First-principles data

| Crystal | Space group | System | Theory | Remark | Result | experiment |
|---|---|---|---|---|---|---|
| zinc-blende AlSb | - | r2SCAN+rVV10 optimized structure | r2SCAN+rVV10 with independent particles and G0W0's gap, at 589 nm | - | optical index n 3.54; optical birefringence 0.000 | refractive index 3.4 (zincblende, at 785 nm) |
| RbAlAs<sub>2</sub>O<sub>7</sub> | P-1 | - | DFT-r2SCAN | - | high-frequency relative permittivity 2.79; vibrational part of the static dielectric constant 5.19; optical index n 1.67; optical birefringence 0.049; sub-bandgap reflectance 0.063; electronic polarisability 13.7 Å³ per formula unit | - |
| hexagonal GaN | - | vacancy–tin defect pair (V<sub>Ga</sub>–Sn<sub>Ga</sub>) | DFT-r2SCAN | - | E<sub>b</sub> (Sn<sub>Ga</sub><sup>+</sup> + V<sub>Ga</sub><sup>0</sup> ⇌ (Sn<sub>Ga</sub>–V<sub>Ga</sub>)<sup>+</sup>, > 0 is attractive) 0.21 eV; E<sub>b</sub> (Sn<sub>Ga</sub><sup>+</sup> + V<sub>Ga</sub><sup>-</sup> ⇌ (Sn<sub>Ga</sub>–V<sub>Ga</sub>)<sup>0</sup>, > 0 is attractive) 0.82 eV; E<sub>b</sub> (Sn<sub>Ga</sub><sup>+</sup> + V<sub>Ga</sub><sup>2-</sup> ⇌ (Sn<sub>Ga</sub>–V<sub>Ga</sub>)<sup>-</sup>, > 0 is attractive) 1.16 eV; E<sub>b</sub> (Sn<sub>Ga</sub><sup>+</sup> + V<sub>Ga</sub><sup>3-</sup> ⇌ (Sn<sub>Ga</sub>–V<sub>Ga</sub>)<sup>2-</sup>, > 0 is attractive) 1.46 eV | - |
| La<sub>6</sub>Ge<sub>2</sub>Te<sub>3</sub>S | C2/m | - | DFT-HSE06 | - | calculated band gap 0.0 eV | - |
| langasite-type Ba<sub>3</sub>Ga<sub>3</sub>TaSi<sub>2</sub>O<sub>14</sub> | - | - | DFT-r2SCAN | signs depend on the cell's orientation | ionic contribution to the electro-optic coefficient r<sub>11</sub> 0.59 pm/V; ionic contribution to the electro-optic coefficient r<sub>41</sub> 0.35 pm/V | - |
| Ru<sub>2</sub>GaGe | P4/mmm | 99Ru Mössbauer spectrum | DFT-r2SCAN | - | δ<sub>IS</sub> (Ru, rel. to Ru metal) -0.62 mm/s; ruthenium nuclear quadrupole coupling e²Qq -0.01 mm/s; electric field gradient V<sub>zz</sub> at Ru -0.178 ×10²¹ V/m²; Ru quadrupolar asymmetry parameter η<sub>Q</sub> 0.00 | - |
| Ni<sub>5</sub>In | C2/m | - | mBEEF | - | density of states N(E) averaged over approximately E<sub>F</sub> ± 0.2 eV 0.668 states/eV per atom; spin polarization P close to the Fermi level -44.20 %; maximum atom-resolved spin moment 0.629 μB | - |
| non-crystalline ZnO-In<sub>2</sub>O<sub>3</sub>-SnO<sub>2</sub> (molar ratio 74.3:14.3:11.4) | - | - | r2SCAN+rVV10 | a learned potential made the glass | Cahill–Pohl κ<sub>min</sub> at 300 K 0.94 W m⁻¹ K⁻¹; high-temperature k<sub>min</sub> from the Cahill model 1.1 W m⁻¹ K⁻¹; longitudinal sound speed c<sub>L</sub> 5.13 km s⁻¹; transverse sound speed c<sub>T</sub> 2.50 km s⁻¹ | - |
| L12-ordered CrPt<sub>3</sub> | - | +1.5% equibiaxial strain in (001), other strain components zero | DFT-r2SCAN | - | wavenumber of the lowest-lying optical phonon at the Brillouin zone centre (negative if imaginary) 109.1 1/cm | - |
| Mg<sub>2</sub>HgN<sub>2</sub> | I4/mmm | - | DFT-HSE06 | - | ΔE<sub>f</sub> -0.2 eV/atom | - |
| BaAu<sub>3</sub>Ga | I4mm | - | OFR2 | - | density of states N(E) averaged over approximately E<sub>F</sub> ± 0.4 eV 0.428 states/eV per atom | - |
| RbLiCrO4 | P63 | Hg substituting for Li, 1 in 6 | evGW@r2SCAN | - | calculated energy gap between occupied and unoccupied states 3.031 eV | - |
| In<sub>8</sub>P<sub>5</sub>Sb<sub>3</sub> | Pm | arsenic-on-antimony substitution (As<sub>Sb</sub>) (site 1 of 3), substitution level 1/6 | M06-SX | - | calculated widest band gap in the vicinity of the Fermi level 0.227 eV; calculated energy gap between occupied and unoccupied states 0.227 eV | - |
| Sr<sub>3</sub>Pd<sub>2</sub>P<sub>3</sub> | Cmcm | - | DFT-r2SCAN | - | theoretical density 5.20 g/cc; formation energy ΔE<sub>cp</sub> relative to the most competing phases 34 meV atom⁻¹; cohesive energy E<sub>c</sub> 4.09 eV/atom; density of states at the Fermi energy 0.33 per eV per atom | - |
| HfCrC | P3m1 | - | AM05 | - | net magnetic moment μ 0.2 μB/atom | - |
| Hf3SnO8 | P2 | - | DFT-HSE06 | doubtful: it includes the strain energy of another functional's geometry | excess enthalpy over a mechanical mixture of Pbcn SnO<sub>2</sub> and Pbcn HfO<sub>2</sub> 9.510 meV atom⁻¹ | - |